Computed values

PtRhTaV (Pmmm)
functional: r²SCAN
E_above_hull: 10 meV per atom
atomisation energy per atom: 6.55 eV per atom
N(EF): 0.56 per eV per atom
γ_band: 5.28 mJ/(mol K²)
ρ_calc: 14.72 g/cm^3
heat of formation with spin-orbit effects included: -0.612 eV per atom